DFT results

formula & symmetry & case & theory & result \\
\hline
SrCa$_4$(PO$_4$)$_3$F & P6$_3$, No. 173 & - & DFT (r2SCAN) & constant-volume heat capacity (Cv, 50 K) 57 J/(mol K); constant-volume heat capacity (Cv, 100 K) 166 J/(mol K); constant-volume heat capacity (Cv, 200 K) 298 J/(mol K); constant-volume heat capacity (Cv, 298 K) 368 J/(mol K); constant-volume heat capacity (Cv, 600 K) 464 J/(mol K); constant-volume heat capacity (Cv, 1000 K) 500 J/(mol K) \\
K$_2$Ta$_4$O$_{11}$ & R-3c, No. 167 & - & DFT (r2SCAN) & constant-volume heat capacity (Cv, 50 K) 53 J/(mol K); constant-volume heat capacity (Cv, 100 K) 139 J/(mol K); constant-volume heat capacity (Cv, 200 K) 260 J/(mol K); constant-volume heat capacity (Cv, 298 K) 325 J/(mol K); constant-volume heat capacity (Cv, 600 K) 393 J/(mol K); constant-volume heat capacity (Cv, 1000 K) 411 J/(mol K) \\
In$_2$IrO$_6$ & Pnnm, No. 58 & - & DFT (r2SCAN) & phonon entropy S$_{ph}$(50 K) 16.2 J/(mol K); phonon entropy S$_{ph}$(100 K) 51.3 J/(mol K); phonon entropy S$_{ph}$(200 K) 124.2 J/(mol K); phonon entropy S$_{ph}$(298 K) 185.4 J/(mol K); phonon entropy S$_{ph}$(600 K) 320.4 J/(mol K); phonon entropy S$_{ph}$(1000 K) 429.3 J/(mol K) \\
Sc$_6$RuP$_2$ & P-62m, No. 189 & - & PBEsol+DMFT & Sommerfeld coefficient 27.990 mJ/(mol K²) \\
MnCoIrGa & F-43m, No. 216 & - & DFT (r2SCAN) & energy above the convex hull 0.0 meV per atom; energy of cohesion 4.89 eV/atom; D(E$_F$) 0.29 per eV per atom; bare Sommerfeld coefficient 2.72 mJ/(mol K²); mass density 11.88 g/cm3; formation energy with SOC -0.398 eV/atom \\
Cs$_2$Bi$_4$Se$_7$ & P2$_1$/m, No. 11 & - & r2SCAN+rVV10, harmonic & upper edge divided by lower edge of the lowest-frequency gap in the r2SCAN phonon spectrum (set to 1 without a gap) 1; r2SCAN zero-point vibrational energy 17.5 meV per atom; vibrational contribution to the entropy at 298 K using the r²SCAN functional 623 J/(mol K) \\
Co$_2$AgSn$_4$ (0001) surface & R-3m, No. 166 & slab thickness = 9.0 Å & PBEsol+DMFT & Sommerfeld coefficient 14.315 mJ/(mol K²) \\
Y$_3$Ru$_2$Cu & P4/mmm, No. 123 & - & PBEsol+DMFT & Sommerfeld coefficient 9.450 mJ/(mol K²) \\